Simulation summary

crystal & symmetry & system & theory & remark & surface energy [J/m2] \\
\hline
Al$_4$Ru$_5$Cr & P4/mmm & (110) facet, 8.4 Å thick & DFT (PBEsol) & - & 2.61 \\
La$_2$BaO$_4$ & Cmce & (112) facet & r2SCAN meta-GGA & may be polar & 0.51 \\
PtP$_2$O$_6$F$_2$ & P-3 & (10-13) facet, top layer F, then a half-occupied layer of O, P (out of PtP$_2$), a half-occupied layer of O, F, O, a half-occupied layer of O, PtP (out of PtP$_2$), a half-occupied layer of O, F, O, O and 2 O & r2SCAN+rVV10 & - & 0.37 \\
BiSnZr & P4/nmm & (001) facet, top layer Bi, then Zr & r2SCAN+rVV10 & - & 0.83 \\
PdAg$_2$P$_2$O$_7$ & C2/c & (100) facet & r2SCAN+rVV10 & - & 0.72 \\
SnWV & I4/mmm & (101) facet, 6.2 Å thick & AM05 & doubtful: it includes the strain energy of another functional's geometry & 2.37 \\
Rh$_2$NiSr$_2$ & Cmce & (010) facet & DFT (PBEsol) & - & 0.75 \\
Ga$_2$Mn & P-1 & (110) facet & r2SCAN meta-GGA & - & 0.96 \\